First-principles data

Within PBEsol, RbPbCl3 (I4/mcm) is found to have a heat of formation of -1.53 eV per atom. α-Bi2O3 (P21/c) was studied in HSE06, corrected for spin-orbit coupling, where its heat of formation equals -0.94 eV per atom. When Bi2O3 (P21/c) is measured, the formation enthalpy is -577 kJ/mol (298 K). Within r2SCAN, tetragonal FeNiP (I-4m2) is found to have a heat of formation of -0.39 eV per atom. rutile-type tungsten(IV) oxide was studied in r2SCAN, where its heat of formation equals -2.01 eV per atom. Experiment gives WO2 (monoclinic, P21/c) a formation enthalpy of -589.5 kJ/mol (298 K). Within r²SCAN+rVV10, monoclinic Ba<sub>2</sub>SrSn<sub>2</sub>As<sub>4</sub> (C2/m) is found to have a heat of formation of -0.90 eV per atom. monoclinic NaUF<sub>5</sub>·H<sub>2</sub>O (P2<sub>1</sub>/c) was studied in r²SCAN+U, where its heat of formation equals -2.97 eV per atom. Within r²SCAN+rVV10, rhombohedral Rb<sub>4</sub>LaCe<sub>3</sub>S<sub>8</sub> (R-3m) is found to have a heat of formation of -2.14 eV per atom. Within r²SCAN+rVV10, C10H12N4O3 (P21) is found to have a heat of formation of -0.20 eV per atom. rhombohedral Rb<sub>2</sub>Ni<sub>3</sub>InF<sub>12</sub> (R-3m) was studied in r²SCAN+U, where its heat of formation equals -2.53 eV per atom. Within r²SCAN+rVV10, monoclinic FeTaTe<sub>3</sub> (P2<sub>1</sub>/m) is found to have a heat of formation of -0.31 eV per atom. tetragonal SrSc<sub>3</sub>As<sub>3</sub> (P4/nmm) was studied in r2SCAN, where its heat of formation equals -1.35 eV per atom. Within r2SCAN, rhombohedral K<sub>3</sub>Na<sub>3</sub>Nb<sub>8</sub>O<sub>15</sub>(PO<sub>4</sub>)<sub>5</sub> (R32) is found to have a heat of formation of -2.73 eV per atom.